| Crystal | Symmetry | Functional | Result |
|---|---|---|---|
| Ta2W2Mo | Fmm2 | DFT-PBEsol | cell volume V (20 atoms) 326.5 Å³ |
| ordered In0.5Al0.5P0.5As0.5 | R3m, rhombohedral | GFN1-xTB (tight binding) | cell volume V (hexagonal axes, 12 atoms) 283.0 Å³; volume per atom 23.59 Å³ |